First-principles data

Ir3Ga5 (P-4n2, No. 118), 193Ir Mössbauer spectrum / DFT (r2SCAN) / mean IS (vs. metallic Ir): -0.91 mm/s
La2RhIr3Si4 (P-4m2, No. 115), 193Ir Mössbauer spectrum / DFT (r2SCAN) / mean IS (vs. metallic Ir): -0.04 mm/s
V2FeCoIr2Al2 (P-4m2, No. 115), 193Ir Mössbauer spectrum / DFT (r2SCAN) / mean IS (vs. metallic Ir): 1.27 mm/s
NiIr5 (Cm, No. 8), 193Ir Mössbauer spectrum / DFT (r2SCAN) / mean IS (vs. metallic Ir): 0.16 mm/s
La2Ir7 (P63/mmc, No. 194), 193Ir Mössbauer spectrum / DFT (r2SCAN) / mean IS (vs. metallic Ir): 0.91 mm/s
SrIr2Ga2 (P4/nmm, No. 129), 193Ir Mössbauer spectrum / DFT (r2SCAN) / mean IS (vs. metallic Ir): 0.46 mm/s